r2SCAN meta-GGA run on Ru4Cu3Al3 in C2/m finished: volume of the conventional unit cell = 258.8 Å³, number of atoms in the cell = 20, volume per atom = 12.94 Å³
r2SCAN meta-GGA run on Mg3NiGa3 in C2/m finished: volume of the conventional unit cell = 499.5 Å³, number of atoms in the cell = 28
DFT-LDA run on BiInS2 in R3m finished: volume of the conventional unit cell (hexagonal axes) = 297.0 Å³, number of atoms in the cell = 12
PET-MAD-S 1.6 (machine-learned potential) run on La2GaAl2Pb in P-6m2 finished: volume of the conventional unit cell (6 atoms) = 155.3 Å³
r2SCAN+U run on CuNi(BO3)F in Pc finished: volume of the conventional unit cell (Z = 4) = 269.4 Å³
r2SCAN+rVV10 run on SrBi2SnS6 in R3 finished: volume of the conventional unit cell (hexagonal axes) = 792.3 Å³, number of formula units Z = 3
r2SCAN meta-GGA run on ScAu in Pm-3m finished: volume of the conventional unit cell (2 atoms) = 38.76 Å³
revPBE+D3 run on D019 YAl3 in P63/mmc finished: volume of the conventional unit cell (Z = 2) = 148.8 Å³
r2SCAN meta-GGA run on SnGe4 in R3m finished: volume of the conventional unit cell (hexagonal axes) = 757.3 Å³, number of atoms in the cell = 30, volume per atom = 25.24 Å³
r2SCAN+SOC run on BaPt2Zn2 in I4/mmm finished: volume of the conventional unit cell = 208.4 Å³, number of atoms in the cell = 10, volume per atom = 20.84 Å³
r2SCAN meta-GGA run on Bi2GeTeO8 in P-1 finished: volume of the conventional unit cell (12 atoms) = 147.2 Å³, volume per atom = 12.27 Å³
SevenNet-0 (machine-learned potential) run on SrZn2Sb2 in P-3m1 finished: volume of the conventional unit cell (5 atoms) = 140.1 Å³
HSE06 hybrid DFT run on Li3EuBi2S6 in C2/m finished: volume of the conventional unit cell = 511.0 Å³, number of atoms in the cell = 24
r2SCAN meta-GGA run on Rb2Mo(IO3)6 in R-3 finished: volume of the conventional unit cell (hexagonal axes) = 1319 Å³, number of formula units Z = 3, volume per atom = 16.29 Å³
r2SCAN+rVV10 run on PmTaBr8 in P-1 finished: volume of the conventional unit cell (80 atoms) = 2470 Å³
r2SCAN meta-GGA run on Ga3AsN2 in Cmc2_1 finished: volume of the conventional unit cell = 344.9 Å³, number of atoms in the cell = 24